HSE06+D3 predicts that B2 TiRu (Pm3̄m) has a volume of the conventional unit cell of 27.32 Å³, a number of formula units Z of 1 and a volume per atom of 13.66 Å³.
r²SCAN predicts that Ag4 Ba2 Ga1 Zn3 (P4̄m2) has a cell volume of 232.9 Å³ and a number of formula units Z of 1.
OFR2 gives B1 Ni6 Si2 (P6̄2m) a unit cell volume of 89.73 Å³ and a number of atoms in the cell of 9.
r²SCAN predicts that Mg1 Mn1 Pd6 (P4/mmm) has a volume of the unit cell (8 atoms) of 120.2 Å³.